Within r²SCAN, Sr₂ScNi₃As₄ (space group #115) is found to have an electric field gradient (EFG) V_zz at strontium nuclei of 0.94 ×10²¹ V/m², an EFG asymmetry parameter η at the Sr site of 0.15, a magnitude of the Sr quadrupole coupling constant of 6.95 MHz, a maximum strontium nuclear quadrupole resonance (NQR) frequency of 1.16 MHz, an electric field gradient (EFG) V_zz at scandium nuclei of 1.11 ×10²¹ V/m² and an EFG asymmetry parameter η at the Sc site of 0.00. Tl₂Ti₄O₉ (space group #12) was studied in r²SCAN, where its distance to the convex hull equals 1 meV per atom, its E_coh equals 6.07 eV/atom, its density ρ equals 5.88 g/cm³ and its formation energy with SOC equals -2.811 eV/atom. FeNi4GeTe2 (space group R3m) (double counting: fixed, kelvin: 600) was studied in r2SCAN+DMFT at 600 K with a fixed double counting, where its DMFT magnetic-ion character of the band-edge states (lesser of the two edge values, 0 if there is no gap or a broad band defines it) equals 0.00 %. Within r2SCAN+U, Li4Mn3Fe3Te2O16 (space group Cm) is found to have a cell volume per atom of 10.7 Å3/atom. Within r2SCAN+rVV10, Ba₂YScS₅ (space group #36) (300 K) is found to have a frequency at which the normalised accumulated lattice thermal conductivity reaches 50% of 41 cm⁻¹ and a frequency at which the normalised accumulated lattice thermal conductivity reaches 90% of 162 cm⁻¹. Within r2SCAN+rVV10, C16H20Br4CdN6O8 (space group P-1) is found to have a Bader volume averaged over Cd sites of 14.9 Å3, a Bader volume averaged over C sites of 8.4 Å3, a Bader volume averaged over O sites of 17.5 Å3, a Bader volume averaged over N sites of 13.5 Å3, a Bader volume averaged over H sites of 4.3 Å3 and a Bader volume averaged over Br sites of 33.6 Å3. Within r²SCAN, Ca6Cu2Al (space group Immm) is found to have a number of 3d electrons per copper atom in filled states of 9.9, a centre of gravity of the occupied Cu 3d states with respect to the Fermi energy of -3.00 eV, a number of 3p electrons per aluminum atom in filled states of 3.6 and a centre of gravity of the occupied Al 3p states with respect to the Fermi energy of -1.03 eV. Within MS-PBEl, a neutral platinum vacancy in V₆PtGa (space group #200) (32-atom host supercell, chemical potentials taken from the elemental phases) (remark: doubtful: it includes the strain energy of another functional's geometry) is found to have a ΔE_f of 5.48 eV. Within HSE06, CaMg₂F₆ (space group #12) is found to have a calculated band gap of 9.35 eV. Within HSE06, Sn₂(PO₄)Cl (space group #40) is found to have a calculated minimum direct band gap of 3.54 eV, a bandgap calculated with spin–orbit coupling (SOC) of 3.48 eV and a calculated E_g^dir (with SOC) of 3.51 eV. CaInF₃ (space group #160) was studied in r²SCAN, where its m* of holes parallel to the (001) plane equals 2.3 m₀ and its m_h* (∥ c) equals 1.6 m₀. Within r2SCAN+rVV10, ordered Cd₂PdGa₀.₅Al₀.₅ (space group #187) (ε_biax = +1.2% in the (0001) plane) is found to have a DOS within ~0.2 eV of E_F of 0.225 states/eV per atom. The (100) facet of SbP₂O₆ (space group #63) (outermost layer a half-occupied layer of Sb, subsurface 2 O) was studied in r²SCAN, where its directionally averaged tensile surface stress equals 0.8 N/m. A dysprosium vacancy in DyPS₄ (space group #142) (8a position with (x, y, z) = (0, 0.25, 0.38)) was studied in r2SCAN with HSE06 band edges (remark: further charges may be stable), where its emission linewidth at 300 K for electron capture by the +1 charge state equals 0.54 eV. Sr₂InBiN (space group #123) was studied in r2SCAN+rVV10, where its 11 component of the elastic stiffness tensor in Voigt notation equals 99.5 GPa, its 12 component of the elastic stiffness tensor in Voigt notation equals 19.9 GPa, its 13 component of the elastic stiffness tensor in Voigt notation equals 33.7 GPa, its 33 component of the elastic stiffness tensor in Voigt notation equals 112 GPa, its 44 component of the elastic stiffness tensor in Voigt notation equals 41.7 GPa and its 66 component of the elastic stiffness tensor in Voigt notation equals 31.6 GPa. Within r²SCAN, Sc₄IrZn₃ (space group #123) is found to have a cell volume per atom of 17.9 Å3/atom. Hole carriers in MgGaRhO₄ (space group #74) was studied in HSE06+SOC, where its Seebeck coefficient at 300 K and a carrier concentration of 1e+18 cm⁻³ equals 572 uV/K, its Seebeck coefficient at 300 K and a carrier concentration of 1e+19 cm⁻³ equals 375 uV/K, its Seebeck coefficient at 300 K and a carrier concentration of 1e+20 cm⁻³ equals 186 uV/K and its Seebeck coefficient at 300 K and a carrier concentration of 1e+21 cm⁻³ equals 56 uV/K. LaY₂Ni₄Al₂ (space group #12) was studied in r²SCAN, where its 46 component of the elastic stiffness tensor in Voigt notation equals 4.8 GPa. Within HSE06+SOC, electrons as charge carriers in IrSbAs (space group #14) is found to have a Seebeck coefficient at 600 K and a carrier concentration of 1e+18 cm⁻³ of -705 uV/K, a Seebeck coefficient at 600 K and a carrier concentration of 1e+19 cm⁻³ of -508 uV/K, a Seebeck coefficient at 600 K and a carrier concentration of 1e+20 cm⁻³ of -322 uV/K and a Seebeck coefficient at 600 K and a carrier concentration of 1e+21 cm⁻³ of -159 uV/K. La₆Ge₃N₂ (space group #139) was studied in r²SCAN, where its rigidity modulus equals 29 GPa and its modulus of elasticity equals 76 GPa. InGa3Te2Se2 (space group Cm) was studied in LDA (remark: doubtful: the result may owe much to the strain of another method's geometry), where its calculated direct band gap equals 0.362 eV. The (001) facet of Ge₄Si₅O₁₈ (space group #5) was studied in r²SCAN, where its surface ionization potential equals 8.88 eV. Within r²SCAN, Mn2Fe2PdNi3 (space group C2/m) is found to have a magnetic moment per atom of 0.00 μ_B/atom. Within r2SCAN+rVV10, KHg(CN)₂Cl·H₂O (space group #62) is found to have a number of 3p electrons per chlorine atom in filled states of 5.7 and an occupied Cl 3p band centre relative to the VBM of -1.34 eV. Within PET-OMat-S+D3(BJ) (machine-learned potential), LiYPtSn (space group #216) is found to have a softest optical mode frequency at q = 0 (negative if unstable) of 125.3 cm⁻¹. The (001) facet of Ti₄CoC₂ (space group #63) was studied in r²SCAN, where its specific surface energy equals 2.31 J/m^2. Ba2Hf3S8 (space group C2/m) was studied in r2SCAN and r2SCAN+rVV10, where its low-frequency dielectric constant equals 17.4. F on Te's site in Ag2ZnSnTe4 (space group I-4) was studied in r2SCAN+rVV10 with HSE06 band edges, where its transition level (−/+) above E_v equals 0.37 eV and its transition level (−/+) below E_c equals 0.51 eV. The (01-12) surface of Ba3YMnS6 (space group R-3c) (ending in half a plane of S over S and BaY) was studied in r2SCAN+rVV10, where its electron work function equals 5.08 eV. Within r2SCAN+rVV10, the NiTe₂(0001) [P3̄m1]/MoO₂(100) [P4₂/mnm] interface, coincidence cell 2 is found to have a separation work of 0.342 J/m^2, a shortest interatomic distance across the interface of 2.77 angstrom and a contact potential difference V_CPD of -1.49 eV. Within r2SCAN+rVV10, NaBiIn₄S₈ (space group #160) is found to have an electron band mass of 0.18 m₀. LuAgOTe (space group P4/nmm) was studied in r²SCAN, where its number of 4d electrons per silver atom in filled states equals 9.9, its occupied Ag 4d band centre relative to the VBM equals -4.66 eV, its number of 5d electrons per lutetium atom in filled states equals 1.4, its occupied Lu 5d band centre relative to the VBM equals -4.62 eV, its number of 4f electrons per lutetium atom in filled states equals 14 and its occupied Lu 4f band centre relative to the VBM equals -4.83 eV.